[DFT-HSE06] ScInGaN3 (space group P3m1, No. 156), uniaxial strain ∥ [0001]: +1.5%: theoretical band gap = 2.69 eV
[DFT-PBEsol] Al2PAs (space group P3m1, No. 156): theoretical band gap = 1.50 eV
[DFT-HSE06] Rh2B3 (space group P63/mmc): theoretical band gap = 0.00 eV
[DFT-PBEsol] Ti5Rh (space group C2/m, No. 12): theoretical band gap = 0.00 eV
[DFT-HSE06] V2IBr3 (space group C2/m, No. 12): theoretical band gap = 3.85 eV
[DFT-r2SCAN] Hf(SeO4)2 (space group Pnma): theoretical band gap = 3.90 eV
[rMS-RPBEl] LaYPS (space group R3m, No. 160): theoretical band gap = 0.00 eV
[DFT-HSE06] K2NdTbSe4 (space group P2/m, No. 10) (remark: 4f levels left out): theoretical band gap = 2.63 eV